Simulation summary

Formula & Symmetry & Theory & Result \\
\hline
monoclinic CaGe$_4$O$_9$ & C2 & r2SCAN + spin-orbit coupling & SOC-induced valence-band spin splitting 4 meV; conduction band spin-splitting energy 0.00 meV \\
monoclinic Mn$_3$NbO$_6$ (manganese niobium oxide) & C2/c & r²SCAN & theoretical bandgap energy 0.00 eV \\
monoclinic Ba$_2$Cu$_3$F$_{10}$ (barium copper fluoride) & C2/m & r²SCAN & effective valence band density of states (300 K) 1e+20 per cm³; energy separation to the next valence band of the same spin 0.01 eV; energy separation between the spin-up and spin-down valence-band maxima 0.80 eV \\
orthorhombic LaAm$_3$N$_4$ (lanthanum americium nitride) & Cmmm & r²SCAN & La 5d projected DOS at the Fermi level (states/eV per La atom) 0.17; La 4f projected DOS at the Fermi level (states/eV per La atom) 0.018; Am 6d projected DOS at the Fermi level (states/eV per Am atom) 0.13; Am 5f projected DOS at the Fermi level (states/eV per Am atom) 1.18; N 2p projected DOS at the Fermi level (states/eV per N atom) 0.11 \\